First-principles data

Na10CaSn12 (space group I-43m) was studied in r²SCAN, where its E_hull equals 0.0 meV/atom, its cohesive energy equals 2.59 eV atom⁻¹, its crystal density equals 3.99 g/cm^3 and its formation energy E_f calculated with spin–orbit coupling (SOC) equals -0.328 eV atom⁻¹.